{"compound": "P12Sn3Sr14", "space_group": "R3, #146", "method": "r²SCAN+rVV10", "ΔE_hull [meV atom⁻¹]": 0.0, "atomisation energy per atom [eV atom⁻¹]": 3.95, "density [g/cc]": 4.07, "energy of formation including the spin-orbit interaction [eV atom⁻¹]": -1.182}
{"compound": "Ba2HfO6Ti", "space_group": "P4mm, #99", "system": "Hf vacancy", "method": "r²SCAN with HSE06 band edges", "remark": "further charges may be stable", "emission FWHM at room temperature for electron capture in charge state 0 [eV]": 0.74}